First-principles data

1. Rb4HClBr2 (space group P2/m), -1% uniaxial strain along [001]: r2SCAN+D4 energy relative to the unstrained cell 0.169 meV/atom, uniaxial stress, positive in tension -0.146 GPa